At the LAK level, NiCo3 (Pm-3m) shows a total spin moment of 6.51 μB per formula unit. At the r2SCAN+U level, triclinic Sr2Ca6Mn7TiO24 (No. 1) shows a magnetic moment per formula unit of 3.00 μB. At the r2SCAN+rVV10 level, tetragonal Zr2Au (No. 139) shows a total magnetic moment of 0.00 μB per formula unit. According to vdW-DF2, tetragonal MnFe2Pt2Pd5 (No. 99) (remark: another spin order may be lower) has a net moment per formula unit of 11.72 μB. According to r²SCAN, trigonal Rb3Sc(PO4)2 (No. 164) has a total spin moment of 0.00 μB per formula unit. According to PBEsol, orthorhombic Ba2PtAu2 (No. 63) has a magnetic moment of 0.00 μB per formula unit. According to r²SCAN, orthorhombic FeNiGaAl (No. 47) has a magnetic moment of 0.00 μB per formula unit. According to r²SCAN, triclinic Na7AuSi4O12 (No. 1) has a total magnetic moment per formula unit of 0.00 μB. According to revTPSS, monoclinic manganese tetraboride (No. 14) has a total magnetic moment of 0.00 μB per formula unit. According to r²SCAN, rhombohedral Nb2Ru5Si3 (No. 166) has a magnetic moment of 0.00 μB/formula unit. At the r²SCAN level, orthorhombic Ba3Pt4In4 (No. 71) shows a total spin moment of 0.00 μB/formula unit. At the r²SCAN level, trigonal Sr2AcN2Cl (No. 164) shows a magnetic moment of 0.00 μB/formula unit. At the r2SCAN+rVV10 level, monoclinic (COS)(CO2)7 (No. 4) shows a magnetic moment of 0.00 μB/formula unit. According to r2SCAN+rVV10, monoclinic La3PdN (No. 10) has a magnetic moment of 0.24 μB per formula unit. At the LDA level, Heusler Rh2MnSn (No. 225) (remark: other calculations of this phase find no net moment) shows a magnetic moment per formula unit of 4.57 μB. At the r2SCAN+rVV10 level, rhombohedral BiGeTe2 (No. 166) shows a magnetic moment of 0.00 μB/formula unit. According to r²SCAN, trigonal Cs3(TeO3)I (No. 143) has a magnetic moment per formula unit of 0.00 μB. According to r2SCAN+D4, GeSbI (R-3m) has a total magnetic moment of 0.00 μB per formula unit. At the r²SCAN level, hexagonal Ta3GaC2 (No. 194) shows a magnetic moment of 0.00 μB per formula unit. At the B3LYP level, orthorhombic NaLiMgAlBTe5 (No. 20) shows a total magnetic moment of 0.00 μB/formula unit. At the r²SCAN level, Y2(PO4)F3 (P21/m) shows a net moment of 0.00 μB/formula unit. At the r2SCAN+rVV10 level, MgFe4Sn6 (I-42m) (remark: other calculations of this phase find no net moment) shows a net moment per formula unit of 8.49 μB. According to r2SCAN+rVV10, magnesium scandium sulfide thiospinel has a magnetic moment of 0.00 μB/formula unit. At the r²SCAN level, Zr2V2C3 (R-3m) shows a total magnetic moment per formula unit of 0.00 μB. At the PBEsol+SOC level, FeCo2Zn (Fm-3m) shows a total magnetic moment of 4.74 μB per formula unit. At the r2SCAN+rVV10 level, cubic potassium thioantimonite (No. 198) shows a magnetic moment of 0.00 μB/formula unit. According to OFR2, cubic CoV (No. 221) has a total magnetic moment per formula unit of 1.95 μB. At the r2SCANh level, Ag2CdGeS4 (Pmn21) shows a magnetic moment of 0.00 μB per formula unit. According to r²SCAN, hexagonal RbKSiF6 (No. 186) has a magnetic moment per formula unit of 0.00 μB. At the r²SCAN level, KN2(NH2) (Cmme) shows a total spin moment of 0.00 μB per formula unit. At the r²SCAN level, orthorhombic Ba2Ag2O5 (No. 55) shows a magnetic moment per formula unit of 0.00 μB. At the r²SCAN level, orthorhombic rubidium tantalate (No. 38) shows a total magnetic moment per formula unit of 0.00 μ_B.